Calculated properties

compound, space group, method, total magnetic moment per atom [μB per atom]
Ca2MgFeSi4O12, No. 5, r²SCAN+U, 0.00